Calculated properties

Substitutional nitrogen on the oxygen site (N<sub>O</sub>) in Ba<sub>3</sub>In<sub>2</sub>O<sub>6</sub> [I4/mmm] (8g site at (0, 0.5, 0.08), under growth conditions most favorable to the defect) was studied in r²SCAN with HSE06 band edges, where its defect formation energy of the +1 charge state for E<sub>F</sub> at the valence band edge equals 1.95 eV, its defect formation energy of the 0 charge state for E<sub>F</sub> at the valence band edge equals 2.55 eV and its defect formation energy of the -1 charge state for E<sub>F</sub> at the valence band edge equals 4.49 eV.